Calculated properties

SbO$_{2}$ (antimony tetroxide) (I4$_{1}$/amd, tetragonal) by DFT (LDA) => density of states within about 0.2 eV of the Fermi energy 0.244 states/eV per atom
Ga$_{2}$Mn$_{3}$O$_{8}$ (C2/m, monoclinic) by r²SCAN+U => rms displacement of O along the a axis at 298 K 0.079 angstrom, RMS atomic displacement (O, b axis, 298 K) 0.067 angstrom, rms vibrational amplitude of oxygen in the c direction at 298 K 0.078 angstrom
ZnZr$_{3}$ (Pm$\bar{3}$n, cubic) by DFT (r2SCAN) => ρ$_{calc}$ 6.82 g/cm3, energy above the convex hull of competing phases 37 meV/atom, cohesive energy (E$_{coh}$) 4.76 eV atom⁻¹, electronic density of states at the Fermi level N(E$_{F}$) 0.93 per eV per atom
In$_{6}$PdSr$_{2}$ (P$\bar{3}$m1, trigonal) by DFT (r2SCAN) => nearest-neighbour Pd–In distance 2.79 angstrom, nearest-neighbour Sr–In distance 3.43 angstrom
TiN (100) (Fm$\bar{3}$m) on top of BaF$_{2}$ (110) (Fm$\bar{3}$m) by r²SCAN+rVV10 => shortest film–substrate distance 2.46 angstrom, interface dipole 1.88 eV
Ag$_{2}$W$_{2}$O$_{7}$ (silver ditungstate) (P$\bar{1}$, triclinic) by DFT (r2SCAN) => elastic constant C$_{24}$ -2.5 GPa, elastic constant C$_{25}$ 4.2 GPa, elastic constant C$_{26}$ 18.0 GPa, elastic constant C$_{34}$ 18.7 GPa, elastic constant C$_{35}$ 21.7 GPa, elastic constant C$_{36}$ 15.6 GPa
Mg2Pt3Si5 (Cmc21) by DFT (r2SCAN) => Pt 5d orbital occupancy per atom 9.0, barycentre of the filled part of the Pt 5d band referenced to the Fermi energy -4.95 eV, Si 3p orbital occupancy per atom 3.0, barycentre of the filled part of the Si 3p band referenced to the Fermi energy -4.46 eV
YRh$_{2}$ (110) (Fd$\bar{3}$m) deposited on CdTe (110) (F$\bar{4}$3m) by r²SCAN+rVV10 with HSE06 band edges (remark: this method failed a lab check: a barrier's change between two metals on one substrate) => Schottky barrier to the conduction band 0.27 eV, Schottky barrier to the valence band 1.02 eV
BiLiCs$_{2}$I$_{6}$ (Fm$\bar{3}$m, cubic) by DFT (r2SCAN) => formation energy per atom -1.36 eV atom⁻¹
EuBa (P4/nmm, tetragonal) by DFT (r2SCAN) => modulus of the europium nuclear quadrupole coupling e²Qq/h 98.3 MHz, highest pure quadrupole resonance frequency of europium 29.5 MHz
HfTi2O (Cmmm) by DFT-PBEsol => computed bandgap energy 0.00 eV
Sc2ZrN (Immm) by DFT (r2SCAN) => scandium 3d density of states at the Fermi energy per eV per scandium atom 0.86, zirconium 4d density of states at the Fermi energy per eV per zirconium atom 0.93, nitrogen 2p density of states at the Fermi energy per eV per nitrogen atom 0.078
MgGe$_{2}$ (R$\bar{3}$m, rhombohedral) by DFT (r2SCAN) => a-axis lattice constant 3.926 angstrom, unit cell dimension c 14.00 angstrom, ρ$_{calc}$ 4.520 g/cm3, mean distance to the closest neighbouring atom 2.652 angstrom, average distance between Mg and its 8 nearest neighbours 2.878 angstrom
AuY$_{3}$Se$_{2}$ (Immm, orthorhombic) by r²SCAN+rVV10 => Y 4d orbital occupancy per atom 2.1, barycentre of the filled part of the Y 4d band referenced to the Fermi energy -2.75 eV, Au 5d orbital occupancy per atom 9.5, barycentre of the filled part of the Au 5d band referenced to the Fermi energy -5.14 eV, Se 4p orbital occupancy per atom 4.6, barycentre of the filled part of the Se 4p band referenced to the Fermi energy -4.42 eV
CuAl$_{2}$ (copper dialuminide) (I4/mmm, tetragonal) by DFT (r2SCAN) => real relative permittivity (n² − k²) at 633 nm -23, imaginary part of the dielectric constant at a wavelength of 633 nm 13
Ba2IrPdAl4 (Amm2) by DFT (r2SCAN) => elastic constant C$_{44}$ 14.0 GPa, elastic constant C$_{55}$ 22.7 GPa, elastic constant C$_{66}$ 55.4 GPa
Cd$_{3}$O$_{2}$Cl$_{2}$ (P2$_{1}$/c, monoclinic), mobile electrons by HSE06 with spin–orbit coupling => thermopower S with 1e+18 carriers/cm³ at room temperature -319 uV/K, thermopower S with 1e+19 carriers/cm³ at room temperature -140 uV/K, thermopower S with 1e+20 carriers/cm³ at room temperature -37 uV/K
GaIn$_{2}$Ti$_{3}$ (Cmmm, orthorhombic) by DFT (r2SCAN) => titanium 3d density of states at the Fermi energy per eV per titanium atom 0.85, indium 5s density of states at the Fermi energy per eV per indium atom 0.007, indium 5p density of states at the Fermi energy per eV per indium atom 0.14, gallium 4s density of states at the Fermi energy per eV per gallium atom 0.010, gallium 4p density of states at the Fermi energy per eV per gallium atom 0.14
Li11TiP5 (Cm) by DFT (r2SCAN) => average atomic basin volume of lithium from Bader analysis 3.7 Å3, average atomic basin volume of titanium from Bader analysis 11.5 Å3, average atomic basin volume of phosphorus from Bader analysis 41.8 Å3
AgCu$_{3}$Br$_{4}$Cl$_{4}$ (C2/m, monoclinic) by HSE06+D3(BJ) (remark: doubtful) => mean atomic volume 23.8 Å³ per atom
RhGaMgO$_{4}$ (P4$_{1}$22, tetragonal) by DFT (r2SCAN) => m$_{h}$ (∥ ab) 4.2 m0, hole effective mass along the c axis 3.8 m0
Ba2In7Sn (P-4m2) by DFT (r2SCAN) (remark: metallic, and in good metals electrons carry most of the heat) => K/μ 2.49, longitudinal elastic wave velocity (v$_{l}$) 3.08 km s⁻¹, S-wave velocity V$_{S}$ 1.58 km s⁻¹, mean sound velocity v$_{m}$ 1.76 km s⁻¹, Θ$_{D}$ 168 K, minimal lattice thermal conductivity (k$_{min}$) 0.35 W/(m·K)
Zn$_{3}$SrBa (Cmcm, orthorhombic), (0121) facet, outermost layer Ba, subsurface Zn (out of Sr$_{2}$Zn$_{6}$), Ba, Sr$_{2}$Zn$_{5}$ (out of Sr$_{2}$Zn$_{6}$) and Ba by r²SCAN+rVV10 => E$_{vac}$ − E$_{F}$ 2.87 eV
SnW$_{2}$S$_{4}$Se$_{2}$ (Cm, monoclinic) by rev-vdW-DF2 => formation energy per atom -0.50 eV atom⁻¹
Cu$_{2}$ZnSnS$_{4}$ (100) (I$\bar{4}$) on top of BeTe (100) (F$\bar{4}$3m) by r²SCAN+rVV10 => shortest film–substrate distance 2.23 angstrom
TiH$_{2}$I$_{3}$ (P6$_{3}$/mmc, hexagonal) by r²SCAN+U+rVV10 => formation energy relative to the convex hull 32 meV/atom, ρ$_{calc}$ 3.83 g/cm3, formation energy E$_{f}$ calculated with spin–orbit coupling (SOC) -0.582 eV atom⁻¹
HfIn$_{2}$F$_{11}$ (Ibam, orthorhombic) by r²SCAN shifted to the HSE06 gap => RI at 589 nm (along a) 1.57, refractive index along the b axis at 589 nm 1.87, real part of the refractive index for E ∥ c at 589 nm 1.49
Be$_{22}$Mo (Fd$\bar{3}$m, cubic) by DFT (r2SCAN) => elastic constant C$_{11}$ 335 GPa, elastic constant C$_{12}$ 34.0 GPa, elastic constant C$_{44}$ 167 GPa
Ba$_{2}$SmNbO$_{6}$ (barium samarium niobate) (Fm$\bar{3}$m, cubic), (110) facet, outermost layer 2 O, subsurface Ba$_{2}$SmNbO$_{2}$ by DFT (r2SCAN) => surface relaxation Δz of the outer O atoms (relative to the slab center, outward positive) -0.19 angstrom
Sn$_{2}$AsSe$_{4}$ (Cc, monoclinic) by r²SCAN+rVV10 => V$_{zz}$(As) -9.63 ×10²¹ V/m², quadrupole asymmetry parameter for arsenic 0.11, modulus of the arsenic nuclear quadrupole coupling e²Qq/h 72.4 MHz, highest pure quadrupole resonance frequency of arsenic 36.3 MHz
Pu$_{3}$CrLi$_{4}$S$_{8}$ (R$\bar{3}$m, rhombohedral) by DFT (r2SCAN) => magnitude of the spin contribution to the chromium magnetic moment in the presence of SOC 3.13 μB, magnitude of the spin contribution to the plutonium magnetic moment in the presence of SOC 4.47 μB, net spin moment with SOC 17.55 μB per formula unit
Ga$_{4}$PdIr$_{3}$La$_{2}$ (P$\bar{4}$m2, tetragonal) by DFT (r2SCAN) => DOS(E$_{F}$) 0.57 per eV per atom